Simulation summary

formula & space group & method & magnetic moment [Bohr magnetons per atom] \\
\hline
OsAsS & Fdd2 & DFT-r2SCAN & 0.00 \\
lead bismuth chloride (Pb$_2$BiCl) & R$\bar{3}$m & r2SCAN+rVV10 & 0.00 \\
CaCd$_2$AsP & P3m1 & HSEsol & 0.00 \\
potassium molybdenum arsenide (K$_2$MoAs$_2$) & R$\bar{3}$ & DFT-r2SCAN & 0.00 \\